Simulation summary

Co2Ir2C (P4/mmm, tetragonal); DFT-LDA (remark: doubtful); unit cell volume (5 atoms) 55.05 Å³
Pb3S2Br2 (C2/m, monoclinic); HSE06 hybrid DFT; unit cell volume 475.0 Å³; number of formula units Z 2
Mg2PSb3 (Cmc2_1, orthorhombic); DFT-LDA; unit cell volume 726.7 Å³; number of atoms in the cell 24
half-Heusler LiMgAs; r2SCAN meta-GGA; unit-cell volume 235.2 Å³; number of formula units Z 4
SrY2BiSe6 (P2/m); r2SCAN meta-GGA; unit-cell volume (20 atoms) 619.8 Å³
Ca2FeNbO6 (R3); r2SCAN+U; cell volume (hexagonal axes) 357.0 Å³; number of atoms in the cell 30
LiInHfS4 (P4_122, tetragonal); r2SCAN+rVV10; unit-cell volume (Z = 4) 600.0 Å³; volume per atom 21.43 Å³
CSi5 (C2/m, monoclinic); GFN1-xTB (tight binding); volume of the conventional unit cell (Z = 4) 434.4 Å³